crystal  symmetry  functional  result
AlSrB$_{2}$O$_{6}$  R$\bar{3}$  MACE-MPA-0 (machine-learned potential)  conventional cell volume (hexagonal axes) 344.0 Å³; number of formula units Z 3; volume per atom 11.47 Å³
GaTi$_{4}$C$_{3}$ MAX phase  -  r²SCAN  conventional cell volume (Z = 2) 190.4 Å³
CdZnC$_{2}$O$_{6}$  R$\bar{3}$  PBEsol  conventional cell volume (hexagonal axes) 310.8 Å³; number of formula units Z 3
Nb2Co2GaAs  I-42d  MACE-MPA-0 (machine-learned potential)  conventional cell volume 378.7 Å³; number of atoms in the cell 24
Ba$_{3}$Hf$_{3}$O$_{12}$B$_{2}$  P$\bar{6}$2m  PBE  conventional cell volume 291.4 Å³; number of atoms in the cell 20; volume per atom 14.57 Å³
SnSc$_{2}$O$_{2}$  I4/mmm  HSE06  conventional cell volume (10 atoms) 170.4 Å³
Cu$_{2}$Pt$_{3}$Ba  P6/mmm  r²SCAN+SOC  conventional cell volume 107.9 Å³; number of atoms in the cell 6; volume per atom 17.98 Å³
InIrTi  C2/m  r²SCAN  conventional cell volume (Z = 4) 225.8 Å³
Zn$_{2}$CuNi$_{6}$  C2/m  r²SCAN  conventional cell volume (Z = 2) 198.5 Å³
Li$_{3}$Te$_{2}$  C2  r²SCAN  conventional cell volume (160 atoms) 3914 Å³
BaNiO2  Cmcm, orthorhombic  r²SCAN+U  conventional cell volume 251.2 Å³; number of atoms in the cell 16
NiGd$_{2}$As$_{2}$  P6$_{3}$/mmc  r²SCAN  conventional cell volume (10 atoms) 211.9 Å³; volume per atom 21.19 Å³
WS2  P-6m2  r²SCAN+D3(BJ)  conventional cell volume 58.74 Å³; number of formula units Z 1; volume per atom 19.58 Å³
ZnCdSSe  R3m  rev-vdW-DF2  conventional cell volume (hexagonal axes) 291.9 Å³; number of formula units Z 3
GeSbSe$_{2}$F  C2/m  HSE06+D3  conventional cell volume (20 atoms) 431.8 Å³
AgScY$_{2}$  Imm2  r²SCAN  conventional cell volume 211.9 Å³; number of formula units Z 2